Calculated properties

| compound | symmetry | case | theory | result |
|---|---|---|---|---|
| NbW5 | P-3m1 | - | SevenNet-l3i5 (machine-learned potential) | lowest Γ-point phonon frequency excluding acoustic modes (imaginary reported as negative) 111.3 cm^-1 |
| KLaSi$_2$O$_6$ | Fm$\bar{3}$m | - | r²SCAN+D3(BJ) | CBM effective mass 0.34 m₀ |
| Bi$_2$Te$_2$O$_7$ | C2/m | - | derived from HSE06, and from the study of self-trapping (r²SCAN, with the carrier's self-interaction removed), with any spin-orbit correction | calculated E$_g$ (incl. any SOC shift) − STH level depth 1.89 eV |
| ZnInCl5 | C2/c | - | r²SCAN+rVV10 | mean Bader basin volume V$_{Bader}$ of Zn 12.8 Å^3; mean Bader basin volume V$_{Bader}$ of In 13.7 Å^3; mean Bader basin volume V$_{Bader}$ of Cl 31.2 Å^3 |
| CaBiO$_3$ | R3 | - | r²SCAN | ε$_∞$ 4.69; ε$_0$ − ε$_∞$ 17.1; refraction index 2.17; refractive index anisotropy (Δn) 0.232; reflectance R (hν < E$_g$) 0.136; electronic polarisability 9.79 Å³ per formula unit |
| MnFeSi$_2$(010) slab | P2$_1$ | top layer FeSi, then MnSi | r²SCAN | E$_{vac}$ − E$_F$ 4.40 eV |
| Y$_4$ZnSe$_3$ | I4/mmm | - | r²SCAN | bulk modulus B 74 GPa |
| BaCo$_2$P$_2$ | I4/mmm | - | r²SCAN | real part of the relative permittivity at 633 nm 1.2; Im(ε) at 633 nm 10 |
| Ca2InSn5 | Pbam | - | r²SCAN | spectral width of the hyperbolic regime 0.00 eV; interband ε$_2$ averaged over 800–2500 nm 71 |
| Zr2TiPd4Sb4 | I-42m | - | r²SCAN | band gap pressure coefficient 12.3 meV/GPa; calculated dE_g/d ln V -1.39 eV; calculated change in the smallest direct energy gap per unit volumetric strain -1.11 eV; bulk modulus 113 GPa |
| Sr$_2$Ir$_5$B$_4$ | Fmmm | - | r²SCAN | density of states at the Fermi level 0.37 per eV per atom |
| K$_2$CaNpF$_8$ | I$\bar{4}$m2 | - | HSE06 | calculated energy gap 4.13 eV |